First-principles data

AlNPSb (space group No. 17) was studied in PET-OMAD-S (machine-learned potential) (remark: without LO-TO splitting), where its highest phonon wavenumber at q = 0 (without LO–TO splitting) equals 757 1/cm.

BaBi2O6 (space group No. 162) was studied in PBEsol (remark: without LO-TO splitting), where its highest phonon wavenumber at q = 0 (without LO–TO splitting) equals 554 1/cm.

Within r²SCAN+U, O3-CrNaO2 (space group No. 166) (remark: without LO-TO splitting) is found to have a highest phonon wavenumber at q = 0 (without LO–TO splitting) of 571 1/cm.

Within LDA, CdSeSnTe (space group No. 99) (remark: without LO-TO splitting) is found to have a highest phonon wavenumber at q = 0 (without LO–TO splitting) of 130 1/cm.

BaBr3Rb (space group No. 59) was studied in MACE-MPA-0 (machine-learned potential) (remark: without LO-TO splitting), where its highest phonon wavenumber at q = 0 (without LO–TO splitting) equals 126 1/cm.

Ag3O2(CO3)2 (space group P21/c) was studied in PBEsol+U (remark: without LO-TO splitting), where its highest phonon wavenumber at q = 0 (without LO–TO splitting) equals 1493 1/cm.

In2GeSe4 (space group C2/m) was studied in r²SCAN+rVV10 (remark: has imaginary modes; without LO-TO splitting), where its highest phonon wavenumber at q = 0 (without LO–TO splitting) equals 198 1/cm.

Within r2SCAN, Ca2Sn (space group No. 225) (at the lattice parameters of Ca2Ge) (remark: without LO-TO splitting) is found to have a highest phonon wavenumber at q = 0 (without LO–TO splitting) of 211 1/cm.

Au2PRbSe4 (space group No. 23) (at 1.5 GPa) was studied in PBEsol (remark: without LO-TO splitting), where its highest phonon wavenumber at q = 0 (without LO–TO splitting) equals 415 1/cm.

Al3GaN4 (space group No. 215) was studied in r2SCAN (remark: without LO-TO splitting), where its highest phonon wavenumber at q = 0 (without LO–TO splitting) equals 724 1/cm.

Within PET-OMat-S (machine-learned potential), alpha-SSn (space group No. 62) (+1.2% (010) biaxial strain) (remark: without LO-TO splitting) is found to have a highest phonon wavenumber at q = 0 (without LO–TO splitting) of 274 1/cm.

Within HSE06+D3(BJ), NSe (space group No. 15) (at 1 GPa) (remark: without LO-TO splitting) is found to have a highest phonon wavenumber at q = 0 (without LO–TO splitting) of 852 1/cm.

CuPb2P3 (space group Imm2) was studied in PBEsol (remark: without LO-TO splitting), where its highest phonon wavenumber at q = 0 (without LO–TO splitting) equals 322 1/cm.

Within rVV10, C10H24N2NiO6 (space group No. 5) (at 3 GPa) (remark: without LO-TO splitting) is found to have a highest phonon wavenumber at q = 0 (without LO–TO splitting) of 3459 1/cm.

Within r2SCAN, HgO6RuSr2 (space group No. 12) (at the lattice parameters of Sr2RuZnO6) (remark: without LO-TO splitting) is found to have a highest phonon wavenumber at q = 0 (without LO–TO splitting) of 729 1/cm.

Within r2SCAN, CdTi5 (space group No. 187) (at 10 GPa) (remark: without LO-TO splitting) is found to have a highest phonon wavenumber at q = 0 (without LO–TO splitting) of 291 1/cm.

Within r2SCAN, B6Sr (space group No. 221) (under uniaxial strain of -2.25% in the [110] direction) (remark: without LO-TO splitting) is found to have a highest phonon wavenumber at q = 0 (without LO–TO splitting) of 1229 1/cm.

PoSe2 (space group No. 12) was studied in vdW-DF (remark: without LO-TO splitting), where its highest phonon wavenumber at q = 0 (without LO–TO splitting) equals 185 1/cm.

Within HSE06, NbPt2 (space group Immm) (remark: without LO-TO splitting) is found to have a highest phonon wavenumber at q = 0 (without LO–TO splitting) of 200 1/cm.

Within r²SCAN+rVV10, BaPtS6 (space group No. 2) (remark: has imaginary modes; without LO-TO splitting) is found to have a highest phonon wavenumber at q = 0 (without LO–TO splitting) of 503 1/cm.

Tm2O2S (space group P-3m1) was studied in r2SCAN (remark: without LO-TO splitting), where its highest phonon wavenumber at q = 0 (without LO–TO splitting) equals 495 1/cm.

Co2MgTa (space group No. 225) was studied in EAM (force field) (remark: without LO-TO splitting), where its highest phonon wavenumber at q = 0 (without LO–TO splitting) equals 372 1/cm.

Within PET-OMAD-S+D3(BJ) (machine-learned potential), BaMgPH (space group P63mc) (remark: without LO-TO splitting) is found to have a highest phonon wavenumber at q = 0 (without LO–TO splitting) of 1148 1/cm.

CdLaMgSc (space group No. 216) was studied in HSE06 (remark: without LO-TO splitting), where its highest phonon wavenumber at q = 0 (without LO–TO splitting) equals 211 1/cm.